First-principles data

Q: What does DFT (LDA) give for YCrO4 in I41/amd?
A: The volume of the conventional unit cell is 302.2 Å³ and the number of atoms in the cell is 24.

Task: estimate the DFT (r2SCAN) result for KAlB₄H₁₆ in Fddd.
Answer: volume of the conventional unit cell (Z = 8) 1730 Å³

Task: estimate the HISS result for AlAu₅ in Pmmn.
Answer: volume of the conventional unit cell 203.7 Å³ and number of atoms in the cell 12

Q: What does PET-MAD-S 1.6 (machine-learned potential) give for BiYCsH in P3m1?
A: The volume of the conventional unit cell (4 atoms) is 153.0 Å³.